First-principles data

At the r2SCAN meta-GGA level, Ti11Na4O24 (C2/m) shows a unit cell volume of 1889 Å³ and a number of formula units Z of 4.
According to r2SCANh, OsCs2O2F4 (C2/m) has a unit cell volume (Z = 2) of 337.6 Å³.
At the r2SCAN meta-GGA level, Ge2ZrNbO6 (Pmm2) shows a unit-cell volume (10 atoms) of 136.7 Å³.
According to r2SCAN+rVV10, Na2PdPtIn (Cc) has a unit cell volume (20 atoms) of 432.2 Å³.
According to DFT (PBEsol), InGa2Al2Sb5 (I-4m2) has a unit cell volume of 600.9 Å³, a number of formula units Z of 2 and a volume per atom of 30.04 Å³.
At the r2SCAN+rVV10 level, beta-mercuric chromate shows a unit cell volume of 350.2 Å³ and a number of formula units Z of 4.
According to PET-OMat-S (machine-learned potential), CuIrLa2Sb4 (P-4m2) has a unit cell volume of 203.4 Å³, a number of atoms in the cell of 8 and a volume per atom of 25.43 Å³.
At the vdW-DF-cx level, o-Ni4B3 shows a volume of the conventional unit cell of 231.6 Å³, a number of atoms in the cell of 28 and a volume per atom of 8.270 Å³.